triclinic manganese(III) phosphate in P$\bar{1}$
functional: r2SCAN+U
largest on-site spin moment (sphere-integrated): 3.28 Bohr magnetons

NaGaSn2F8 in P-1
functional: r²SCAN
energy above the convex hull: 48 meV per atom
cohesive energy per atom: 4.10 eV/atom
ρ: 4.37 g/cc
spin-orbit-corrected formation energy per atom: -2.640 eV/atom

MgCo3Ru3P4 in P-6m2
functional: r²SCAN
magnetic moment per atom: 0.00 μB/atom

tetragonal HfPd$_{2}$Al$_{5}$ in I4/mmm
functional: r²SCAN
450 nm reflectance: 55 %
550 nm reflectance: 56 %
633 nm reflectance: 56 %
650 nm reflectance: 56 %